Computed values

Compound; Symmetry; Method; Remark; Result
a-(HfO2)0.696(Ta2O5)0.242(SiO2)0.062; -; r²SCAN+rVV10; a learned potential made the glass; "density 8.343 g cm⁻³; Young's modulus E 122.254 GPa; mean number of nearest neighbours around a cation 5.973; average bond distance 2.042 Å; formation energy per atom -3.385 eV atom⁻¹"
C16H24O6; #2; r²SCAN+rVV10; -; "E_hull 135 meV per atom; cohesive energy (E_coh) 4.64 eV atom⁻¹; density 1.39 g cm⁻³"